{"formula": "cubic perovskite BaSnO3", "case": "Sn(3d) photoemission peak, reference: white tin, in space group 141", "xc": "DFT (r2SCAN)", "binding energy with respect to the top of the valence band [eV]": 484.47, "ΔBE [eV]": -0.43, "initial-state term of the binding energy shift ΔEB [eV]": -2.11, "screening contribution to the core-level shift [eV]": 1.68}
{"formula": "β-As2Te3", "sg": "R-3m, #166", "case": "Te(3d) photoemission peak, reference: NiTe2, in space group 164", "xc": "DFT (r2SCAN)", "binding energy with respect to the top of the valence band [eV]": 572.40, "ΔBE [eV]": -0.22, "initial-state term of the binding energy shift ΔEB [eV]": -0.36, "screening contribution to the core-level shift [eV]": 0.15}
{"formula": "cubic La3Au3Sb4", "sg": "I-43d, #220", "case": "Au(4f7/2) photoemission peak", "xc": "hybrid DFT (HSE06)", "binding energy with respect to the top of the valence band [eV]": 83.61}
{"formula": "fergusonite LaNbO4", "case": "O(1s) photoemission peak", "xc": "hybrid DFT (HSE06)", "binding energy with respect to the top of the valence band [eV]": 526.28}
{"formula": "MgZnO2", "sg": "Pna21", "case": "Mg 2p core level, reference: magnesium, in space group 194", "xc": "DFT (r2SCAN)", "binding energy with respect to the top of the valence band [eV]": 47.62, "ΔBE [eV]": -1.88, "initial-state term of the binding energy shift ΔEB [eV]": -4.13, "screening contribution to the core-level shift [eV]": 2.24}
{"formula": "Pb3SnTe4", "sg": "Pm-3m", "case": "Pb 4f core level, reference: lead, in space group 225", "xc": "DFT (r2SCAN)", "binding energy with respect to the top of the valence band [eV]": 137.75, "ΔBE [eV]": 0.85, "initial-state term of the binding energy shift ΔEB [eV]": 0.37, "screening contribution to the core-level shift [eV]": 0.48}
{"formula": "tetragonal Hf3SiO8", "sg": "I-42m, #121", "case": "Hf(4f7/2) photoemission peak", "xc": "hybrid DFT (HSE06)", "binding energy with respect to the top of the valence band [eV]": 13.78}
{"formula": "tetragonal AgMg2GaTe4", "sg": "I-42m, #121", "case": "Mg(2p) photoemission peak, reference: magnesium, in space group 194", "xc": "DFT (r2SCAN)", "binding energy with respect to the top of the valence band [eV]": 49.88, "ΔBE [eV]": 0.38, "initial-state term of the binding energy shift ΔEB [eV]": -0.53, "screening contribution to the core-level shift [eV]": 0.91}
{"formula": "CaV2O5", "sg": "Pmmn", "case": "Ca 2p3/2 core level", "xc": "r²SCAN+U", "binding energy with respect to the top of the valence band [eV]": 347.81}
{"formula": "monoclinic BaFe2S3", "sg": "Pm, #6", "case": "S(2p3/2) photoemission peak", "xc": "hybrid DFT (HSE06)", "binding energy with respect to the top of the valence band [eV]": 160.54}
{"formula": "CaMoO3", "sg": "Pnma", "case": "Ca 2p core level, reference: calcium, in space group 225", "xc": "DFT (r2SCAN)", "binding energy with respect to the top of the valence band [eV]": 346.26, "ΔBE [eV]": 0.06, "initial-state term of the binding energy shift ΔEB [eV]": -1.91, "screening contribution to the core-level shift [eV]": 1.97}
{"formula": "orthorhombic ordered Sr0.75Ca0.25O", "sg": "Cmmm, #65", "case": "Sr(3d5/2) photoemission peak", "xc": "hybrid DFT (HSE06)", "binding energy with respect to the top of the valence band [eV]": 129.14}
{"formula": "tetragonal YOF", "case": "O(1s) photoemission peak, reference: IrO2, in space group 136", "xc": "DFT (r2SCAN)", "binding energy with respect to the top of the valence band [eV]": 527.55, "ΔBE [eV]": -2.45, "initial-state term of the binding energy shift ΔEB [eV]": -4.37, "screening contribution to the core-level shift [eV]": 1.92}
{"formula": "high-temperature BaSiO3", "case": "Si(2p3/2) photoemission peak", "xc": "hybrid DFT (HSE06)", "binding energy with respect to the top of the valence band [eV]": 98.34}